First-principles data

Formula	Space group	System	Functional	Remark	Seebeck coefficient S at T = 300 K and doping concentration 1e+18 cm⁻³ [μV K⁻¹]	Seebeck coefficient S at T = 300 K and doping concentration 1e+19 cm⁻³ [μV K⁻¹]	Seebeck coefficient S at T = 300 K and doping concentration 1e+20 cm⁻³ [μV K⁻¹]	Seebeck coefficient S at T = 300 K and doping concentration 1e+21 cm⁻³ [μV K⁻¹]
WMoSe4	#187	n-type conduction	r²SCAN + spin-orbit coupling	The undoped crystal's own electrons and holes change the coefficient by 10 μV/K or more up to 10¹⁸ per cm³ at 900 K, and the second set's often at heavier doping and lower temperature too. Those values hang on the gap, and on giving electrons and holes the same relaxation time. r2SCAN usually makes a gap too narrow. HSE06 gives these bands a gap of 1.30 eV	-562	-368	-197	-73